First-principles data

## C₃CrNbSc₂ (No. 63)
r2SCAN results
hull distance: 59 meV/atom
cohesive energy (E_coh): 6.38 eV per atom
DOS at EF: 0.34 per eV per atom
γ_bare: 5.53 mJ/(mol K²)
mass density: 5.08 g/cm3

## Mn₂Pd₉Te (No. 123)
r2SCAN results
hull distance: 41 meV/atom
cohesive energy (E_coh): 4.11 eV per atom
DOS at EF: 0.74 per eV per atom
γ_bare: 21.0 mJ/(mol K²)
mass density: 10.7 g/cm3
formation energy with SOC: -0.300 eV per atom

## B₃Ir₃Ni (No. 148)
r2SCAN results
hull distance: 50 meV/atom
cohesive energy (E_coh): 6.59 eV per atom
DOS at EF: 0.38 per eV per atom
γ_bare: 6.30 mJ/(mol K²)
mass density: 14.46 g/cm3
formation energy with SOC: -0.198 eV per atom

## AlCu₂SSe₂ (No. 9)
r2SCAN results
hull distance: 18 meV/atom
cohesive energy (E_coh): 3.86 eV per atom
DOS at EF: 0.53 per eV per atom
γ_bare: 7.50 mJ/(mol K²)
mass density: 4.73 g/cm3

## RbSe₆Zr₂ (No. 71)
r2SCAN+rVV10 results
hull distance: 0.0 meV/atom
cohesive energy (E_coh): 4.59 eV per atom
DOS at EF: 0.07 per eV per atom
γ_bare: 1.62 mJ/(mol K²)
mass density: 5.35 g/cm3

## La₃Sn₂Zn₂ (No. 71)
r2SCAN results
hull distance: 8 meV/atom
cohesive energy (E_coh): 3.77 eV per atom
DOS at EF: 0.57 per eV per atom
γ_bare: 9.38 mJ/(mol K²)
mass density: 6.50 g/cm3
formation energy with SOC: -0.735 eV per atom

## AlCuRhSc (No. 216)
r2SCAN results
hull distance: 83 meV/atom
cohesive energy (E_coh): 4.95 eV per atom
DOS at EF: 0.52 per eV per atom
γ_bare: 4.92 mJ/(mol K²)
mass density: 6.66 g/cm3

## NbNiZn₂ (No. 139)
r2SCAN results
hull distance: 87 meV/atom
cohesive energy (E_coh): 3.67 eV per atom
DOS at EF: 0.47 per eV per atom
γ_bare: 4.48 mJ/(mol K²)
mass density: 8.38 g/cm3

## In₂OY₄ (No. 11)
r2SCAN results
hull distance: 40 meV/atom
cohesive energy (E_coh): 4.75 eV per atom
DOS at EF: 0.33 per eV per atom
γ_bare: 5.39 mJ/(mol K²)
mass density: 5.39 g/cm3

## PdCu3Au3 (R-3)
r2SCAN results
hull distance: 35 meV/atom
cohesive energy (E_coh): 3.79 eV per atom
DOS at EF: 0.29 per eV per atom
γ_bare: 4.90 mJ/(mol K²)
mass density: 14.36 g/cm3
formation energy with SOC: -0.074 eV per atom

## GaIr₂Ni₈ (No. 12)
r2SCAN results
hull distance: 26 meV/atom
cohesive energy (E_coh): 5.02 eV per atom
DOS at EF: 1.02 per eV per atom
γ_bare: 26.5 mJ/(mol K²)
mass density: 12.12 g/cm3
formation energy with SOC: -0.088 eV per atom

## In₅Ti₂ (No. 127)
r2SCAN results
hull distance: 0.0 meV/atom
cohesive energy (E_coh): 3.30 eV per atom
DOS at EF: 0.37 per eV per atom
γ_bare: 6.09 mJ/(mol K²)
mass density: 7.37 g/cm3

## GeLaY (No. 139)
r2SCAN results
hull distance: 36 meV/atom
cohesive energy (E_coh): 4.74 eV per atom
DOS at EF: 0.60 per eV per atom
γ_bare: 4.26 mJ/(mol K²)
mass density: 5.79 g/cm3

## Ir₄SnY₅ (No. 123)
r2SCAN results
hull distance: 33 meV/atom
cohesive energy (E_coh): 6.08 eV per atom
DOS at EF: 0.32 per eV per atom
γ_bare: 7.5 mJ/(mol K²)
mass density: 10.37 g/cm3
formation energy with SOC: -0.828 eV per atom

## InNi₂Sc₃ (No. 123)
r2SCAN results
hull distance: 22 meV/atom
cohesive energy (E_coh): 4.46 eV per atom
DOS at EF: 0.61 per eV per atom
γ_bare: 8.64 mJ/(mol K²)
mass density: 5.69 g/cm3

## Al₆Ta₇ (No. 166)
r2SCAN results
hull distance: 75 meV/atom
cohesive energy (E_coh): 6.19 eV per atom
DOS at EF: 0.54 per eV per atom
γ_bare: 16.5 mJ/(mol K²)
mass density: 11.05 g/cm3
formation energy with SOC: -0.258 eV per atom

## AlPd₂Ti₃ (No. 65)
r2SCAN results
hull distance: 41 meV/atom
cohesive energy (E_coh): 4.84 eV per atom
DOS at EF: 0.75 per eV per atom
γ_bare: 10.62 mJ/(mol K²)
mass density: 6.79 g/cm3

## Ca3Rh4Sb4 (Immm)
r2SCAN results
hull distance: 65 meV/atom
cohesive energy (E_coh): 4.28 eV per atom
DOS at EF: 0.66 per eV per atom
γ_bare: 17.2 mJ/(mol K²)
mass density: 7.32 g/cm3
formation energy with SOC: -0.803 eV per atom

## AlIrPtTi (No. 119)
r2SCAN results
hull distance: 8 meV/atom
cohesive energy (E_coh): 6.33 eV per atom
DOS at EF: 0.13 per eV per atom
γ_bare: 1.24 mJ/(mol K²)
mass density: 13.19 g/cm3
formation energy with SOC: -1.043 eV per atom

## Ce₄Ge₆Mg₅ (No. 36)
r2SCAN results
hull distance: 0.0 meV/atom
cohesive energy (E_coh): 3.88 eV per atom
DOS at EF: 0.25 per eV per atom
γ_bare: 8.8 mJ/(mol K²)
mass density: 5.15 g/cm3

## GeIr₃Y₂ (No. 166)
r2SCAN results
hull distance: 52 meV/atom
cohesive energy (E_coh): 6.47 eV per atom
DOS at EF: 0.59 per eV per atom
γ_bare: 8.28 mJ/(mol K²)
mass density: 12.86 g/cm3
formation energy with SOC: -0.881 eV per atom

## Al₄Hf₃Pd₂ (No. 12)
r2SCAN results
hull distance: 81 meV/atom
cohesive energy (E_coh): 5.26 eV per atom
DOS at EF: 0.57 per eV per atom
γ_bare: 12.06 mJ/(mol K²)
mass density: 9.12 g/cm3
formation energy with SOC: -0.631 eV per atom

## Pd5Cu2Bi (I4/mmm)
r2SCAN results
hull distance: 0.0 meV/atom
cohesive energy (E_coh): 4.01 eV per atom
DOS at EF: 0.55 per eV per atom
γ_bare: 10.40 mJ/(mol K²)
mass density: 11.89 g/cm3
formation energy with SOC: -0.161 eV per atom

## Ba₃HfIr₂O₉ (No. 194)
r2SCAN results
hull distance: 0.0 meV/atom
cohesive energy (E_coh): 5.94 eV per atom
DOS at EF: 0.05 per eV per atom
γ_bare: 1.8 mJ/(mol K²)
mass density: 8.94 g/cm3
formation energy with SOC: -2.474 eV per atom

## SrPd3In2 (P63/mmc)
r2SCAN results
hull distance: 64 meV/atom
cohesive energy (E_coh): 3.80 eV per atom
DOS at EF: 0.43 per eV per atom
γ_bare: 6.12 mJ/(mol K²)
mass density: 8.31 g/cm3

## GePd₂Si (No. 26)
r2SCAN results
hull distance: 62 meV/atom
cohesive energy (E_coh): 4.64 eV per atom
DOS at EF: 0.25 per eV per atom
γ_bare: 2.32 mJ/(mol K²)
mass density: 8.42 g/cm3

## NOs₂Zr₄ (No. 227)
r2SCAN results
hull distance: 32 meV/atom
cohesive energy (E_coh): 7.17 eV per atom
DOS at EF: 0.33 per eV per atom
γ_bare: 5.39 mJ/(mol K²)
mass density: 10.61 g/cm3
formation energy with SOC: -0.915 eV per atom

## NbSe₄Tc (No. 8)
r2SCAN+rVV10 results
hull distance: 58 meV/atom
cohesive energy (E_coh): 4.78 eV per atom
DOS at EF: 0.36 per eV per atom
γ_bare: 5.10 mJ/(mol K²)
mass density: 6.62 g/cm3

## Mg4GaSn4 (I4/mmm)
r2SCAN results
hull distance: 172 meV/atom
cohesive energy (E_coh): 2.53 eV per atom
DOS at EF: 0.43 per eV per atom
γ_bare: 9.00 mJ/(mol K²)
mass density: 5.13 g/cm3
formation energy with SOC: -0.004 eV per atom

## GdNi₄P₂ (No. 136)
r2SCAN results
hull distance: 17 meV/atom
cohesive energy (E_coh): 5.03 eV per atom
DOS at EF: 0.73 per eV per atom
γ_bare: 12.11 mJ/(mol K²)
mass density: 8.37 g/cm3

## BaLa₄Mn₅O₁₅ (No. 12)
r2SCAN+U results
hull distance: 11 meV/atom
DOS at EF: 0.08 per eV per atom
γ_bare: 4.8 mJ/(mol K²)
mass density: 6.71 g/cm3

## FeGe₂RhSr (No. 119)
r2SCAN results
hull distance: 75 meV/atom
cohesive energy (E_coh): 4.46 eV per atom
DOS at EF: 0.39 per eV per atom
γ_bare: 4.60 mJ/(mol K²)
mass density: 6.91 g/cm3